CoF2 [No. 136] | DFT-HSE06 | computed band-gap energy 5.03 eV
Mg2SrSb2 [No. 164] | PET-OMAD-S (machine-learned potential) | Hill shear modulus 25.41 GPa | modulus of elasticity (Hill average) 62.45 GPa | c11 74.70 GPa | c12 25.29 GPa | c13 21.62 GPa | c33 61.14 GPa
LiNbO3-type TiFeO3 | DFT-r2SCAN | current spin polarization along the optimal direction 0.0 % | max. AM spin splitting 0.00 eV | avg. altermagnetic splitting ΔE_avg 0.000 eV
RuMn [No. 221] | DFT-r2SCAN | heat of formation -0.12 eV atom⁻¹